Computed values

Ba3SrAsSe2I [Pm]; B3LYP; cell volume V: 313.2 Å³; number of atoms in the cell: 8
K3Ti2Cl9 [Cmc21]; r²SCAN+U+rVV10; unit-cell volume: 1452 Å³; number of formula units Z: 4; volume per atom: 25.92 Å³
MgZn4S4Se [R3m]; DFT-PBE; unit cell volume (hexagonal axes): 642.1 Å³; number of formula units Z: 3
CdSnHg2Se4 [Pmmm]; DFT-r2SCAN; volume of the conventional unit cell (Z = 1): 194.2 Å³
Sr2Bi2Fe4O11 [Amm2]; DFT-r2SCAN; volume of the conventional unit cell (Z = 2): 496.3 Å³; volume per atom: 13.06 Å³
AlB2P3 [Cmcm]; rev-vdW-DF2; volume of the conventional unit cell: 429.1 Å³; number of atoms in the cell: 24
Ta2NbWC4 [P4mm]; DFT-PBEsol; unit cell volume (8 atoms): 86.17 Å³
langbeinite thallium cadmium sulfate; optB88-vdW; volume of the conventional unit cell (Z = 4): 1119 Å³; volume per atom: 14.73 Å³
SrZn5 [P6/mmm]; vdW-DF-cx; unit cell volume (6 atoms): 108.3 Å³
NaAsSe2 [R-3m]; DFT-PBEsol; unit cell volume (hexagonal axes, Z = 3): 271.8 Å³; volume per atom: 22.65 Å³
Ca3Al3SbSi2O14 [P321]; DFT-r2SCAN; unit-cell volume: 273.9 Å³; number of formula units Z: 1; volume per atom: 11.91 Å³
Sn3S4Te2 [P3m1]; r²SCAN+D3(BJ); conventional cell volume: 233.5 Å³; number of formula units Z: 1